According to r²SCAN, La3PdPt2 (R-3c) has an energy above the convex hull of 58 meV/atom, an atomization energy per atom of 5.62 eV/atom, a DOS at E$_F$ of 0.59 per eV per atom, a bare Sommerfeld coefficient of 8.28 mJ/(mol K²), a mass density of 9.45 g/cc and a formation enthalpy with spin-orbit coupling of -1.059 eV/atom. According to r²SCAN, Ru$_2$KP$_2$ (I4/mmm, No. 139) has an energy above the convex hull of 0.0 meV/atom, an atomization energy per atom of 4.78 eV/atom, a DOS at E$_F$ of 0.43 per eV per atom, a bare Sommerfeld coefficient of 5.10 mJ/(mol K²) and a mass density of 4.98 g/cc. According to r²SCAN, Rh$_2$ScSb (Fm$\bar{3}$m, No. 225) has an energy above the convex hull of 66 meV/atom, an atomization energy per atom of 5.19 eV/atom, a DOS at E$_F$ of 0.92 per eV per atom, a bare Sommerfeld coefficient of 8.68 mJ/(mol K²), a mass density of 9.36 g/cc and a formation enthalpy with spin-orbit coupling of -0.818 eV/atom. At the r2SCAN+U level, Ruddlesden-Popper Co$_2$Sr$_3$O$_7$ shows an energy above the convex hull of 45 meV/atom, a DOS at E$_F$ of 0.08 per eV per atom, a bare Sommerfeld coefficient of 2.2 mJ/(mol K²) and a mass density of 5.52 g/cc.